DFT results

| Compound | Symmetry | Case | Theory | Result |
|---|---|---|---|---|
| Ir2Gd | Fd-3m | (1 1 1) surface plane, top layer a half layer of Gd, then Ir and, on the other side, top layer a half layer of Gd, then 3 Ir | r²SCAN | mean surface energy 2.08 J/m²; mean tensile surface stress averaged over directions 2.8 N/m |
| Sr8N4S | F-43m | (3 1 1) surface plane, top layer N (out of 3 N), then 2 Sr and, on the other side, top layer Sr, then Sr, S, 2 N (out of 3 N) and Sr | r²SCAN+rVV10 | mean surface energy 0.65 J/m²; mean tensile surface stress averaged over directions 0.6 N/m |
| ordered Hg0.2Cd0.8Te | R3m | (01-120) surface plane, top layer HgCd4Te5, then HgCd4Te5 | r²SCAN+rVV10 | mean surface energy 0.35 J/m²; mean tensile surface stress averaged over directions 0.3 N/m |
| Hf2MnCo | P4/mmm | (001) surface, ending in Hf over Mn and, on the other side, ending in Co over Hf | r²SCAN | mean surface energy 2.39 J/m²; mean tensile surface stress averaged over directions -0.5 N/m |
| ordered MgGeAs1.5P0.5 | C2 | (1 1 0) surface plane, top layer a half layer of As, then Mg | r²SCAN | mean surface energy 0.80 J/m²; empty surface states below conduction bottom 0.47 eV; mean tensile surface stress averaged over directions 2.2 N/m |
| Ga4Au2Ca3 | C2/m | (2 0 -1) surface plane, top layer Ca, then Au and, on the other side, top layer Au, then Ca | r²SCAN | mean surface energy 1.05 J/m²; mean tensile surface stress averaged over directions 0.1 N/m |
| InAl2Sb3 | Cc | (021) surface, ending in half a plane of In over Sb | r²SCAN+rVV10 | mean surface energy 0.83 J/m²; mean tensile surface stress averaged over directions 0.7 N/m |
| Bi2MnEr6 | P-62m | (0001) surface plane, top layer Er3Mn, then Er3Bi2 and, on the other side, top layer Er3Bi2, then Er3Mn | r²SCAN+rVV10 | mean surface energy 1.29 J/m²; mean tensile surface stress averaged over directions 1.2 N/m |
| TaAuTe5 | Cmcm | (0 2 1) surface plane, top layer Te, then Te, Au and Te and, on the other side, top layer Te, then Te, Ta and Te | r²SCAN+rVV10 | mean surface energy 0.33 J/m²; mean tensile surface stress averaged over directions 0.2 N/m |
| Fe4GdB | P6/mmm | (10-10) surface plane, top layer Gd2Fe2, then FeB and, on the other side, top layer FeB, then 4 Fe | r²SCAN | mean surface energy 2.09 J/m²; mean tensile surface stress averaged over directions 1.5 N/m |
| InCuSiTe4 | I-4 | (0 0 1) surface plane, top layer a half layer of Si, then 2 Te | r²SCAN+rVV10 | mean surface energy 0.55 J/m²; empty surface states below conduction bottom 0.20 eV; mean tensile surface stress averaged over directions 0.9 N/m |
| Cu3CoP4O16 | Pm | (0 1 0) surface plane, top layer 2 O, then CuCoP2O4 and, on the other side, top layer 2 O, then Cu2P2O4 | r²SCAN | mean surface energy 0.48 J/m²; mean tensile surface stress averaged over directions 1.6 N/m |
| Al4CoLa | Pmma | (1 0 0) surface plane, top layer Al, then Al and LaCoAl and, on the other side, top layer Al, then LaCoAl | r²SCAN | mean surface energy 1.72 J/m²; mean tensile surface stress averaged over directions 0.2 N/m |
| V3La5O7Se6 | Pmmn | (0 1 0) surface plane, top layer LaO (out of LaOSe), then O and, on the other side, top layer Se (out of LaOSe), then La | r²SCAN | mean surface energy 0.90 J/m²; mean tensile surface stress averaged over directions 0.0 N/m |
| Pd5HgSe | P4/mmm | (100) surface, ending in Pd3Se over Pd2Hg and, on the other side, ending in Pd2Hg over Pd3Se | r²SCAN | mean surface energy 1.15 J/m²; mean tensile surface stress averaged over directions 1.3 N/m |
| ordered Cd0.5Zn0.5Se0.5S0.5 | P3m1 | (10-10) surface plane, top layer CdSe, then ZnS and, on the other side, top layer ZnS, then CdSe | r²SCAN | mean surface energy 0.39 J/m²; mean tensile surface stress averaged over directions 0.2 N/m |
| InPd2Sr2 | C2/c | (0 0 1) surface plane, top layer a half layer of In, then Sr | r²SCAN | mean surface energy 0.86 J/m²; mean tensile surface stress averaged over directions 1.0 N/m |
| SnCdSbAs | Cc | (0 2 1) surface plane, top layer CdSn, then CdSn and Sb2As2 and, on the other side, top layer Sb2As2, then CdSn | r²SCAN+rVV10 | mean surface energy 0.55 J/m²; mean tensile surface stress averaged over directions 0.3 N/m |
| Rh3YO6 | Cmmm | (1 1 0) surface plane, top layer 1.5 O (out of 2 O), then YRh and, on the other side, top layer 0.5 O (out of 2 O), then O, 2 Rh, O, 2 O and YRh | r²SCAN | mean surface energy 1.60 J/m²; mean tensile surface stress averaged over directions -0.3 N/m |
| Ba3CaBi2O9 | P-3m1 | (0001) surface, ending in BaO3 over Bi and, on the other side, ending in Bi over 3 O | r²SCAN | mean surface energy 1.38 J/m²; mean tensile surface stress averaged over directions 0.2 N/m |
| Ti2BaAs2O | P4/mmm | (1 0 0) surface plane, top layer BaTiO, then TiAs2 and, on the other side, top layer TiAs2, then BaTiO | r²SCAN | mean surface energy 1.26 J/m²; mean tensile surface stress averaged over directions 0.7 N/m |
| Zn5Ag3 | Cmmm | (0 1 0) surface plane, top layer AgZn3, then Ag and, on the other side, top layer Ag, then 2 Zn | r²SCAN | mean surface energy 0.92 J/m²; mean tensile surface stress averaged over directions 2.6 N/m |
| SnIn4Co2Zr4 | P2/m | (0 0 1) surface plane, top layer Sn, then ZrIn and, on the other side, top layer ZrIn, then In | r²SCAN | mean surface energy 1.21 J/m²; mean tensile surface stress averaged over directions 1.4 N/m |
| ZnRh3Y4 | Pmmm | (0 0 1) surface plane, top layer YRh, then YRh and YZn and, on the other side, top layer YRh, then YZn | r²SCAN | mean surface energy 1.36 J/m²; mean tensile surface stress averaged over directions 1.9 N/m |
| Ti5Ga4 | P63/mcm | (10-11) surface, ending in Ga over Ti and TiGa and, on the other side, ending in Ti over Ga and Ti | r²SCAN | mean surface energy 1.86 J/m²; mean tensile surface stress averaged over directions 1.6 N/m |
| dithallium tritelluride | C2/c | (0 0 1) surface plane, top layer a half layer of Te, then Te and Tl | r²SCAN+rVV10 | mean surface energy 0.33 J/m²; mean tensile surface stress averaged over directions 0.3 N/m |
| zinc tin diphosphide | P-4m2 | (1 0 0) surface plane, top layer SnP, then ZnP and, on the other side, top layer ZnP, then SnP | r²SCAN | mean surface energy 0.98 J/m²; mean tensile surface stress averaged over directions 0.6 N/m |
| MoLa2CaO6 | P21/c | (0 0 1) surface plane, top layer O, then 2 La and, on the other side, top layer 2 O, then CaMo | r²SCAN+U | mean surface energy 1.11 J/m²; mean tensile surface stress averaged over directions 0.2 N/m |
| In4HgTe3 | Pmn21 | (0 0 1) surface plane, top layer In, then HgTe3 and, on the other side, top layer 3 In, then HgTe3 | r²SCAN+rVV10 | mean surface energy 0.31 J/m²; mean tensile surface stress averaged over directions 0.1 N/m |
| GaSi64 | P-43m | (1 0 0) surface plane, top layer Si (out of 8 Si), then 8 Si, 8 Si, 8 Si, 8 Si, 8 Si and 8 Si and, on the other side, top layer 7 Si (out of 8 Si), then GaSi8, 8 Si and 8 Si | r²SCAN | mean surface energy 1.35 J/m²; mean tensile surface stress averaged over directions 0.9 N/m |
| Ir2Zr4N | Fd-3m | (1 0 0) surface plane, top layer Zr, then 2 Ir and, on the other side, top layer 4 Zr, then Zr | r²SCAN | mean surface energy 2.16 J/m²; mean tensile surface stress averaged over directions 2.4 N/m |
| Zr7S12 | P-1 | (0 1 1) surface plane, top layer 2 S, then 2 Zr and, on the other side, top layer 2 S, then 2 S, 2 Zr, 2 S and 2 Zr | r²SCAN | mean surface energy 0.63 J/m²; mean tensile surface stress averaged over directions 0.6 N/m |